GaP | LDA | lattice parameter a: 5.391 Å [experimental value: a = 5.44 Å (zincblende, 298 K)]
monoclinic Y₃LuB₄ (space group Cm), -0.8% (001) biaxial strain | r²SCAN | lattice parameter a: 7.009 Å | cell parameter along the b axis: 6.315 Å | cell length c: 6.668 Å | crystallographic density D_x: 5.654 g/cm^3 | mean distance to the closest neighbouring atom: 2.144 Å | smallest first-neighbour distance of yttrium: 2.612 Å
tetragonal LaCo₂SiP (space group I4mm), B_P defect, 1 of 5 replaced | GGA-PBEsol | lattice parameter a: 3.819 Å | cell length c: 10.30 Å | average of the 4 shortest interatomic distances from the doping site: 2.010 Å | ΔV/V (per-atom volumes): -1.009 %
Pt3CuAl2 (space group P4/mmm), Zn substituting for Cu, 1 in 4 | r²SCAN | lattice parameter a: 2.842 Å | cell length c: 10.46 Å | average of the 12 shortest interatomic distances from the doping site: 2.752 Å | ΔV/V (per-atom volumes): 0.496 %